First-principles data

compound & space group & theory & layer electron affinity [eV] & layer thickness between outermost nuclei [Å] & layer strain when freed [%] & layer spacing in the crystal [Å] & shortest contact between layers [Å] \\
\hline
In2HfF6 & P-3m1 & r2SCAN+rVV10 & 1.88 & 5.44 & -5.4 & 4.86 & 3.07 \\